First-principles data

Q: What does r2SCAN give for CaGe2Ir2 (space group I4/mmm)?
A: The average atomic volume at 300 K is 18.09 Å^3/atom, the density at 300 K is 10.46 g/cm^3, the static bulk modulus is 129 GPa, the inverse compressibility at 0 K is 127 GPa, the inverse compressibility at 300 K is 122 GPa and the isobaric heat capacity at 300 K is 120.0 J/(mol K).

Q: What does r2SCAN give for In9La3Pd2 (space group Immm)?
A: The convex hull distance ΔE_hull is 31 meV atom⁻¹, the E_coh is 3.61 eV atom⁻¹, the electronic density of states at the Fermi level N(EF) is 0.36 per eV per atom, the unrenormalized Sommerfeld coefficient γ0 is 11.9 mJ/(mol K²) and the density is 7.94 g/cm^3.